Compound & Space group & Functional & Remark & Result \\
\hline
fluorite-type lanthanum dihydride & - & r2SCAN meta-GGA & - & volume of the unit cell 181.9 Å³; number of atoms in the cell 12 \\
C6H8Cl2N4S2 & P21/c & r2SCAN+rVV10 & - & volume of the unit cell 501.2 Å³; number of atoms in the cell 44 \\
MgCl2 & Im-3m & r2SCAN+rVV10 & - & volume of the unit cell 1049 Å³; number of atoms in the cell 36; volume per atom 29.15 Å³ \\
Ta3Mo3C4N2 & P2 & r2SCAN meta-GGA & - & volume of the unit cell (Z = 1) 128.3 Å³ \\
Nb$_{2}$MnIr$_{2}$NiAl$_{2}$ & P$\bar{4}$m2 & r2SCAN meta-GGA & - & volume of the unit cell 113.6 Å³; number of atoms in the cell 8 \\
BaPd$_{5}$Sb$_{4}$ & C2/m & r2SCAN meta-GGA & - & volume of the unit cell (Z = 2) 485.6 Å³ \\
AlB2-type TiB2 & P6/mmm & DFT (PBE) & - & volume of the unit cell 25.65 Å³; number of formula units Z 1 \\
LiSbO2 & P4/nmm & r2SCAN+D3(BJ) & - & volume of the unit cell (8 atoms) 102.0 Å³; volume per atom 12.75 Å³ \\
GaSbTe$_{2}$ & Pnma & r2SCAN+rVV10 & - & volume of the unit cell 545.9 Å³; number of atoms in the cell 16; volume per atom 34.12 Å³ \\
LiLa$_{2}$Ni$_{2}$ & P4/mbm & DFT (PBE) & - & volume of the unit cell (Z = 2) 222.2 Å³; volume per atom 22.22 Å³ \\
CaMgSn & P2$_{1}$/m & r2SCAN meta-GGA & - & volume of the unit cell 484.4 Å³; number of atoms in the cell 18 \\
PdCd$_{2}$Al & Pm & DFT (PBEsol) & - & volume of the unit cell (8 atoms) 146.1 Å³ \\
VOI$_{2}$Br & C2/m & r2SCAN+rVV10 & - & volume of the unit cell (20 atoms) 531.8 Å³; volume per atom 26.59 Å³ \\
Co3S4 & Fd-3m & DFT-LDA & - & volume of the unit cell (Z = 8) 755.5 Å³ \\
PbCd$_{7}$Be$_{8}$O$_{16}$ & I$\bar{4}$ & r2SCANh & - & volume of the unit cell 670.1 Å³; number of formula units Z 2 \\
B2 VFe & - & r2SCAN meta-GGA & doubtful & volume of the unit cell 25.82 Å³; number of atoms in the cell 2 \\